Q: What does r²SCAN+D3(BJ)-ATM+SOC give for Mg4PtCu in I422?
A: The cell volume (12 atoms) is 214.2 Å³.

Task: estimate the PET-OMAD-S (machine-learned potential) result for Sc6Zr3SO2 in C2/m.
Answer: unit cell volume 438.2 Å³ and number of formula units Z 2

Q: What does DFT (r2SCAN) give for the manganese iridium germanide MnIr4Ge in P-3m1?
A: The unit cell volume (Z = 1) is 84.90 Å³ and the volume per atom is 14.15 Å³.

Task: estimate the DFT (LDA) result for SrGeF in R-3m.
Answer: unit-cell volume (hexagonal axes, 18 atoms) 354.4 Å³

Q: What does PET-OMat-S (machine-learned potential) give for AuCu2Sn3 intermetallic in P-3m1?
A: The unit cell volume is 249.7 Å³ and the number of formula units Z is 2.

Q: What does DFT (r2SCAN) give for MgGa2O4 in R3m?
A: The cell volume (hexagonal axes) is 430.1 Å³ and the number of atoms in the cell is 42.

Q: What does DFT (LDA) give for TaS2 in P63/mmc?
A: The cell volume is 107.0 Å³ and the number of atoms in the cell is 6.

Q: What does SevenNet-l3i5 (machine-learned potential) give for the lead zinc sulfide PbZnS2 in R-3m?
A: The unit cell volume (hexagonal axes, Z = 3) is 256.7 Å³.

Q: What does DFT (r2SCAN) give for Rh3ZnGa2 intermetallic in P4/mmm?
A: The unit cell volume (6 atoms) is 80.44 Å³.

Task: estimate the SevenNet-0 (machine-learned potential) result for simple hexagonal Sn.
Answer: cell volume V 28.76 Å³ and number of atoms in the cell 1

Q: What does SevenNet-l3i5 (machine-learned potential) give for Ti3MoIn2 in Cmmm (remark: doubtful: it relaxed to a cell whose proportions differ from the given one's by over 8%)?
A: The volume of the conventional unit cell (Z = 2) is 217.9 Å³.

Task: estimate the DFT (LDA) result for the osmium oxide OsO4 in I-42m.
Answer: unit cell volume (Z = 2) 141.5 Å³

Q: What does DFT (r2SCAN) give for Lu2Co3NiTl2 intermetallic in Pmm2?
A: The unit cell volume is 141.8 Å³, the number of formula units Z is 1 and the volume per atom is 17.72 Å³.

Task: estimate the PET-OMAD-S (machine-learned potential) result for Pt4Au intermetallic in I4/m.
Answer: conventional cell volume 153.9 Å³ and number of formula units Z 2

Q: What does DFT (PBEsol) give for LuGeTe in P4/nmm?
A: The cell volume V is 137.7 Å³ and the number of formula units Z is 2.

Q: What does DFT (r2SCAN) give for BeHgZnSe3 in Imm2?
A: The unit-cell volume is 273.0 Å³ and the number of formula units Z is 2.